First-principles data

Ni5Pu in P6/mmm
functional: r2SCAN meta-GGA
plasmonic quality −ε1/ε2 at 633 nm: 0.18
sunlight absorbed by an opaque piece: 34 %
daylight through a 10 nm film: 17 %
width of hyperbolic range: 0.00 eV